Computed values

DFT-r2SCAN predicts that cubic AgGaCr4S8 (F-43m) (T = 600 K) has a lattice thermal conductivity of 4.2 W/(m K), an isotopically pure lattice thermal conductivity of 4.2 W/(m K), a lattice thermal conductivity in 100 nm grains of 2.3 W/(m K), a lattice thermal diffusivity of 1.9 mm²/s, an isochoric heat capacity of 2.18 MJ/(m³ K) and a heat capacity weighted anharmonic linewidth percent of frequency of 1.8.
DFT-r2SCAN gives tetragonal YbCrMnP2 (I-4m2) an electrons per atom (filled shells, Yb 5d) of 1.9, an electrons per atom (filled shells, Yb 4f) of 13.7, a band centre from the Fermi level (filled shells, Yb 4f) of -0.50 eV, an electrons per atom (filled shells, Cr 3d) of 5.1, a band centre from the Fermi level (filled shells, Cr 3d) of -2.45 eV and an electrons per atom (filled shells, Mn 3d) of 5.7.
PBEsol0 gives tetragonal CaPbF4 (P4/mmm) a volume of 15.0 Å³ per atom.
HSE06 on a learned potential's paths predicts that Li vacancy migration in orthorhombic RbLiMo3O10 (Pnma) (ion charge: 1, path: the easiest) has a migration barrier of 1.22 eV.
DFT-r2SCAN gives orthorhombic Y6Au5Ga (Immm) an electrons per atom (filled shells, Ga 4p) of 2.6 and a band centre from the Fermi level (filled shells, Ga 4p) of -1.95 eV.
DFT-r2SCAN gives rhombohedral Sc2Pd4ZnIn (R-3m) ((11-20)-plane biaxial strain: +0.75%) a lattice constant a of 4.565 Å, a lattice constant c of 22.53 Å, a density of 8.589 g/cm³, a mean distance to the nearest neighbour of 2.730 Å, a shortest distance from Zn to its first shell of neighbours of 2.713 Å and a longest distance from Zn to its first shell of neighbours of 2.800 Å.
r2SCAN+rVV10 gives triclinic C15H15Br2NO4 (P-1) an electron density of states mass of 7.7 m_e, an effective density of conduction states at 300 K of 5.3e+20 per cm³, a distance to the next conduction band of 0.01 eV, a hole mass of 11 m_e, a hole density of states mass of 7.2 m_e and an effective density of valence states at 300 K of 4.9e+20 per cm³.
HSE06 + spin-orbit coupling predicts that holes in BaSrAg2Se2F2 (P4mm) has a highest power factor over relaxation time (300 K) of 6.4 ×10¹⁰ W/(m K² s), a highest power factor over relaxation time (600 K) of 19 ×10¹⁰ W/(m K² s) and a highest power factor over relaxation time (900 K) of 31 ×10¹⁰ W/(m K² s).